First-principles data

Bi₁₂RuO₂₀ [I23] by DFT-r2SCAN → largest electrons' part of the Pockels coefficient 2.38 pm/V, refractive index 2.538
CsMgPO₄·6H₂O [F4̄3m] by DFT-r2SCAN → largest electrons' part of the Pockels coefficient 0.90 pm/V, refractive index 1.50